DFT results

Within r2SCAN+rVV10, La4AgTe3 (space group P2/c) is found to have a cutoff MFP giving half of the total lattice thermal conductivity at 300 K by the BTE with the r2SCAN meta-GGA of 30.0 nm and a four-phonon scattering rate of heat-carrying phonons normalized to their total rate at 300 K (Boltzmann equation, r2SCAN functional) of 12.6 %.
NiHfCl6 (space group P-31c) was studied in r2SCAN+rVV10, where its cutoff MFP giving half of the total lattice thermal conductivity at 300 K by the BTE with the r2SCAN meta-GGA equals 28.1 nm and its four-phonon scattering rate of heat-carrying phonons normalized to their total rate at 300 K (Boltzmann equation, r2SCAN functional) equals 7.8 %.
Within r2SCAN+rVV10, Mo3Se3I (space group R-3) is found to have a cutoff MFP giving half of the total lattice thermal conductivity at 300 K by the BTE with the r2SCAN meta-GGA of 65.5 nm and a four-phonon scattering rate of heat-carrying phonons normalized to their total rate at 300 K (Boltzmann equation, r2SCAN functional) of 2.2 %.
Within r2SCAN+rVV10, Sn2Te3 (space group R-3m) is found to have a cutoff MFP giving half of the total lattice thermal conductivity at 300 K by the BTE with the r2SCAN meta-GGA of 13.8 nm and a four-phonon scattering rate of heat-carrying phonons normalized to their total rate at 300 K (Boltzmann equation, r2SCAN functional) of 8.2 %.